Computed values

r2SCAN predicts that Ti₄Mo₂In₃C₃ (space group C2/c) has a hull distance of 31 meV atom⁻¹, a cohesive energy (E_coh) of 5.59 eV/atom, an electronic density of states at the Fermi level N(E_F) of 0.40 per eV per atom, a bare Sommerfeld coefficient of 11.4 mJ/(mol K²) and a mass density of 7.19 g/cm^3. r2SCAN+rVV10 predicts that TaWS₄ (space group Pm) has a hull distance of 11 meV atom⁻¹, a cohesive energy (E_coh) of 5.89 eV/atom, an electronic density of states at the Fermi level N(E_F) of 0.33 per eV per atom, a bare Sommerfeld coefficient of 4.68 mJ/(mol K²), a mass density of 7.31 g/cm^3 and an E_form (SOC) of -1.041 eV/atom. r2SCAN predicts that TaPd₂Pt (space group I4̄m2) has a hull distance of 0.0 meV atom⁻¹, a cohesive energy (E_coh) of 6.07 eV/atom, an electronic density of states at the Fermi level N(E_F) of 0.32 per eV per atom, a bare Sommerfeld coefficient of 3.00 mJ/(mol K²), a mass density of 15.98 g/cm^3 and an E_form (SOC) of -0.611 eV/atom. r2SCAN predicts that Ce₇Ni₃ (space group P6₃mc) has a hull distance of 96 meV atom⁻¹, a cohesive energy (E_coh) of 4.31 eV/atom, an electronic density of states at the Fermi level N(E_F) of 1.92 per eV per atom, a bare Sommerfeld coefficient of 45.2 mJ/(mol K²) and a mass density of 7.79 g/cm^3. In the lab, it shows a Sommerfeld coefficient of 9170 mJ/(mol K²) (Th7Fe3 type, low-temperature value, specific heat). r2SCAN predicts that VMoP₂ (space group Imm2) has a hull distance of 22 meV atom⁻¹, a cohesive energy (E_coh) of 5.06 eV/atom, an electronic density of states at the Fermi level N(E_F) of 0.50 per eV per atom, a bare Sommerfeld coefficient of 4.72 mJ/(mol K²) and a mass density of 6.28 g/cm^3. r2SCAN gives La₂ZnSn (space group P2₁/m) a hull distance of 53 meV atom⁻¹, a cohesive energy (E_coh) of 3.79 eV/atom, an electronic density of states at the Fermi level N(E_F) of 0.63 per eV per atom, a bare Sommerfeld coefficient of 5.96 mJ/(mol K²), a mass density of 6.32 g/cm^3 and an E_form (SOC) of -0.649 eV/atom. r2SCAN gives LaNiCu₂Al₄ (space group R3̄m) a hull distance of 101 meV atom⁻¹, a cohesive energy (E_coh) of 4.27 eV/atom, an electronic density of states at the Fermi level N(E_F) of 0.36 per eV per atom, a bare Sommerfeld coefficient of 6.80 mJ/(mol K²) and a mass density of 5.36 g/cm^3. r2SCAN predicts that Sr₃LaMg₄ (space group P4/mmm) has a hull distance of 39 meV atom⁻¹, a cohesive energy (E_coh) of 2.08 eV/atom, an electronic density of states at the Fermi level N(E_F) of 0.85 per eV per atom, a bare Sommerfeld coefficient of 16.00 mJ/(mol K²) and a mass density of 2.91 g/cm^3.